Simulation summary

Q: What does DFT-r2SCAN give for Hf₃Rh₂Pd₅Ag₁₀ (P4/mmm)?
A: The atomic volume is 16.4 A^3/atom.

Q: What does AM05 give for YNi₂Zn₄ (I4/mmm)?
A: The D(E) averaged from about 0.2 eV below to about 0.2 eV above EF is 0.491 states/eV per atom.

Task: estimate the DFT-r2SCAN result for Mg₄Pt (Pbam).
Answer: Mg–Pt nearest-neighbor distance 2.65 Å

Q: What does r2SCAN+U give for Na₂CuSi₄O₁₀ (P1̄)?
A: The energy above hull (E_hull) is 2 meV/atom and the ρ is 2.97 g/cm^3.
Experiment gives Na2CuSi4O10 (P-1) a density of 2.9 g/cm³ (litidionite type, triclinic, single crystal).

Task: estimate the DFT-r2SCAN result for CsGaZrBr₆ (P3̄1c).
Answer: Eg (r2SCAN, no SOC) 2.32 eV

Task: estimate the r2SCAN shifted to the HSE06 gap result for Sr₂SmCu₂NbO₈ (I4/mcm) (remark: 4f levels left out).
Answer: direct-transition absorption onset at α = 1 × 10⁴ cm⁻¹ 3.23 eV, theoretical onset–gap separation (E_onset − E_gap) 0.65 eV, direct-transition absorption onset at α = 10 × 10⁴ cm⁻¹ 3.33 eV, direct-transition absorption coefficient α(589 nm) 0.00 per μm and ideal solar cell efficiency η (thickness L = 0.5 μm, direct absorption) 2.0 %

Q: What does DFT-r2SCAN give for Na₃Mg₂OsO₆ (C2/m)?
A: The E_f is -2.08 eV per atom.

Q: What does DFT-r2SCAN give for the Pb₄HfTi₃O₁₂ (310) surface (I4mm)?
A: The surface energy σ is 0.95 J/m2.